First-principles data

tetragonal ordered Cd₀.₂Zn₀.₈Se (I4̄m2) by r2SCAN meta-GGA → elastic constant C11 104 GPa, elastic constant C12 30.1 GPa, elastic constant C13 51.6 GPa, elastic constant C33 85.7 GPa, elastic constant C44 34.5 GPa, elastic constant C66 16.0 GPa
UAu2In (Fm-3m) by r2SCAN meta-GGA → elastic constant C11 129 GPa, elastic constant C12 88.3 GPa, elastic constant C44 26.4 GPa
monoclinic HfVTe₄ (P2/m) by r2SCAN+rVV10 → elastic constant C44 15.8 GPa, elastic constant C55 15.6 GPa, elastic constant C66 27.2 GPa, elastic constant C15 -6.0 GPa, elastic constant C25 4.9 GPa, elastic constant C35 0.3 GPa
Dy5Ni2In4 (Pbam) by r2SCAN meta-GGA → elastic constant C11 114 GPa, elastic constant C12 46.0 GPa, elastic constant C13 59.0 GPa, elastic constant C22 134 GPa, elastic constant C23 51.6 GPa, elastic constant C33 98.3 GPa
orthorhombic MgHfPt₄Si₂ (Amm2) by r2SCAN meta-GGA → elastic constant C44 89.5 GPa, elastic constant C55 55.2 GPa, elastic constant C66 79.6 GPa
SbH3SO4F6 (P-1) by r2SCAN+rVV10 → elastic constant C11 33.2 GPa, elastic constant C12 10.0 GPa, elastic constant C13 4.8 GPa, elastic constant C22 32.4 GPa, elastic constant C23 3.9 GPa, elastic constant C33 36.1 GPa
tetragonal Mg₂Ir₅GeB₂ (P4/mbm) by r2SCAN meta-GGA → elastic constant C11 391 GPa, elastic constant C12 181 GPa, elastic constant C13 145 GPa, elastic constant C33 486 GPa, elastic constant C44 96.7 GPa, elastic constant C66 121 GPa
orthorhombic ZrTaN₃ (Pnma) by r2SCAN meta-GGA → elastic constant C44 111 GPa, elastic constant C55 114 GPa, elastic constant C66 135 GPa
tetragonal Cu₂WTe₄ (P4̄2m) by r2SCAN+rVV10 → elastic constant C11 69.0 GPa, elastic constant C12 15.9 GPa, elastic constant C13 10.3 GPa, elastic constant C33 31.3 GPa, elastic constant C44 9.8 GPa, elastic constant C66 22.1 GPa
orthorhombic BaAl₄O₇ (Pnma) by r2SCAN meta-GGA → elastic constant C44 27.7 GPa, elastic constant C55 45.7 GPa, elastic constant C66 28.1 GPa
orthorhombic C₆H₄Cl₂CoN₂ (Pnma) by r2SCAN+rVV10 (remark: elastically unstable) → elastic constant C11 24.8 GPa, elastic constant C12 6.6 GPa, elastic constant C13 4.2 GPa, elastic constant C22 37.1 GPa, elastic constant C23 3.3 GPa, elastic constant C33 16.8 GPa
orthorhombic Ti₃CoIr₂GaAl₂ (Amm2) by r2SCAN meta-GGA → elastic constant C44 80.3 GPa, elastic constant C55 92.2 GPa, elastic constant C66 94.2 GPa